Crystal	Space group	Method	Result
SrCa2Ag2	I4/mmm	DFT-r2SCAN	average QTAIM atomic volume of Sr 25.5 Å^3; average QTAIM atomic volume of Ca 18.3 Å^3; average QTAIM atomic volume of Ag 48.5 Å^3
NpHgTl2I6	No. 146	r²SCAN+U	average QTAIM atomic volume of Tl 34.6 Å^3; average QTAIM atomic volume of Hg 47.3 Å^3; average QTAIM atomic volume of Np 21.4 Å^3; average QTAIM atomic volume of I 53.0 Å^3
BiPtCa	No. 62	DFT-r2SCAN	average QTAIM atomic volume of Ca 14.2 Å^3; average QTAIM atomic volume of Pt 29.7 Å^3; average QTAIM atomic volume of Bi 28.0 Å^3
SnNi3La3	No. 176	DFT-r2SCAN	average QTAIM atomic volume of La 26.2 Å^3; average QTAIM atomic volume of Ni 15.9 Å^3; average QTAIM atomic volume of Sn 45.5 Å^3
ZrTeS	Pm	r²SCAN+rVV10	average QTAIM atomic volume of Zr 13.9 Å^3; average QTAIM atomic volume of Te 35.5 Å^3; average QTAIM atomic volume of S 26.0 Å^3
Cu5RhZr6	No. 65	DFT-r2SCAN	average QTAIM atomic volume of Zr 15.3 Å^3; average QTAIM atomic volume of Rh 23.9 Å^3; average QTAIM atomic volume of Cu 18.5 Å^3
AlMo4Ti	No. 12	DFT-r2SCAN	average QTAIM atomic volume of Ti 10.3 Å^3; average QTAIM atomic volume of Mo 18.0 Å^3; average QTAIM atomic volume of Al 11.3 Å^3
C13H10Cl2O3	P-1	r²SCAN+rVV10	average QTAIM atomic volume of C 9.7 Å^3; average QTAIM atomic volume of H 5.7 Å^3; average QTAIM atomic volume of O 16.1 Å^3; average QTAIM atomic volume of Cl 30.3 Å^3
SnRu4Ti3	No. 47	DFT-r2SCAN	average QTAIM atomic volume of Ti 9.2 Å^3; average QTAIM atomic volume of Ru 19.1 Å^3; average QTAIM atomic volume of Sn 15.3 Å^3
D0a Ni3Nb	-	DFT-r2SCAN	average QTAIM atomic volume of Nb 12.4 Å^3; average QTAIM atomic volume of Ni 11.9 Å^3
ErRh3B	Pm-3m	DFT-r2SCAN	average QTAIM atomic volume of Er 13.7 Å^3; average QTAIM atomic volume of Rh 17.2 Å^3; average QTAIM atomic volume of B 6.4 Å^3
Cu9MgY2	No. 166	DFT-r2SCAN	average QTAIM atomic volume of Y 15.4 Å^3; average QTAIM atomic volume of Mg 6.8 Å^3; average QTAIM atomic volume of Cu 15.9 Å^3
MnLaTl2Br8	No. 2	r²SCAN+U+rVV10	average QTAIM atomic volume of Tl 30.9 Å^3; average QTAIM atomic volume of La 22.2 Å^3; average QTAIM atomic volume of Mn 11.2 Å^3; average QTAIM atomic volume of Br 36.4 Å^3
CuPt2Ni	No. 166	DFT-r2SCAN	average QTAIM atomic volume of Ni 10.5 Å^3; average QTAIM atomic volume of Pt 16.3 Å^3; average QTAIM atomic volume of Cu 11.0 Å^3
PtNa2Cl6	No. 14	DFT-r2SCAN	average QTAIM atomic volume of Na 9.8 Å^3; average QTAIM atomic volume of Pt 14.3 Å^3; average QTAIM atomic volume of Cl 29.4 Å^3
Rh2La2Sr	No. 12	DFT-r2SCAN	average QTAIM atomic volume of Sr 26.6 Å^3; average QTAIM atomic volume of La 28.1 Å^3; average QTAIM atomic volume of Rh 36.3 Å^3
AlFeZr	No. 74	DFT-r2SCAN	average QTAIM atomic volume of Zr 15.8 Å^3; average QTAIM atomic volume of Fe 18.8 Å^3; average QTAIM atomic volume of Al 14.0 Å^3
ScZnGa	P63mc	DFT-r2SCAN	average QTAIM atomic volume of Sc 11.9 Å^3; average QTAIM atomic volume of Zn 18.5 Å^3; average QTAIM atomic volume of Ga 21.8 Å^3
ZrOs	Pm-3m	DFT-r2SCAN	average QTAIM atomic volume of Zr 12.2 Å^3; average QTAIM atomic volume of Os 22.8 Å^3
HgHfGeO5	C2/c	DFT-r2SCAN	average QTAIM atomic volume of Hg 20.6 Å^3; average QTAIM atomic volume of Hf 9.9 Å^3; average QTAIM atomic volume of Ge 8.1 Å^3; average QTAIM atomic volume of O 15.1 Å^3
Ce2O2Te	No. 139	DFT-r2SCAN	average QTAIM atomic volume of Ce 19.5 Å^3; average QTAIM atomic volume of O 13.4 Å^3; average QTAIM atomic volume of Te 42.0 Å^3
ZrCoCa2O6	No. 14	r²SCAN+U	average QTAIM atomic volume of Ca 11.4 Å^3; average QTAIM atomic volume of Co 6.6 Å^3; average QTAIM atomic volume of Zr 9.7 Å^3; average QTAIM atomic volume of O 12.5 Å^3
Au5CuMn	No. 123	DFT-r2SCAN	average QTAIM atomic volume of Mn 11.0 Å^3; average QTAIM atomic volume of Cu 10.7 Å^3; average QTAIM atomic volume of Au 19.6 Å^3
Co2O5P	No. 141	r²SCAN+U	average QTAIM atomic volume of Co 8.5 Å^3; average QTAIM atomic volume of P 2.8 Å^3; average QTAIM atomic volume of O 13.4 Å^3
Nb6CeCl18	No. 148	r²SCAN+U	average QTAIM atomic volume of Ce 20.3 Å^3; average QTAIM atomic volume of Nb 13.7 Å^3; average QTAIM atomic volume of Cl 28.9 Å^3
Y3SiN	No. 63	DFT-r2SCAN	average QTAIM atomic volume of Y 17.4 Å^3; average QTAIM atomic volume of Si 34.7 Å^3; average QTAIM atomic volume of N 16.7 Å^3
Sc2Mg	Cmcm	DFT-r2SCAN	average QTAIM atomic volume of Sc 22.4 Å^3; average QTAIM atomic volume of Mg 27.0 Å^3
Zn3Pd2Sc2	No. 12	DFT-r2SCAN	average QTAIM atomic volume of Sc 11.6 Å^3; average QTAIM atomic volume of Pd 22.5 Å^3; average QTAIM atomic volume of Zn 16.3 Å^3
NiAsO4·H2O	No. 15	r²SCAN+U	average QTAIM atomic volume of Ni 7.8 Å^3; average QTAIM atomic volume of H 1.5 Å^3; average QTAIM atomic volume of As 7.5 Å^3; average QTAIM atomic volume of O 14.2 Å^3
Ag3Pd2Ca	No. 191	DFT-r2SCAN	average QTAIM atomic volume of Ca 14.9 Å^3; average QTAIM atomic volume of Pd 20.7 Å^3; average QTAIM atomic volume of Ag 20.2 Å^3
SbPO2F6	No. 2	r²SCAN+rVV10	average QTAIM atomic volume of Sb 8.3 Å^3; average QTAIM atomic volume of P 2.6 Å^3; average QTAIM atomic volume of O 15.2 Å^3; average QTAIM atomic volume of F 15.6 Å^3
Ga2Au3Cs	No. 62	DFT-r2SCAN	average QTAIM atomic volume of Cs 31.6 Å^3; average QTAIM atomic volume of Au 25.5 Å^3; average QTAIM atomic volume of Ga 14.7 Å^3